First-principles data

| crystal | symmetry | functional | result |
|---|---|---|---|
| BaIn2Te4 | Cccm, #66 | DFT (PBE) | unit-cell volume 1107 Å³; number of formula units Z 4 |
| LaNiO3 | R-3c, #167 | r2SCAN meta-GGA | unit-cell volume (hexagonal axes) 333.8 Å³; number of formula units Z 6; volume per atom 11.13 Å³ |
| La2AsBr2 | P-3m1, #164 | rev-vdW-DF2 | unit-cell volume (Z = 1) 161.2 Å³ |
| Y2SiTe | I41/amd, #141 | r2SCAN meta-GGA | unit-cell volume 440.6 Å³; number of atoms in the cell 16; volume per atom 27.54 Å³ |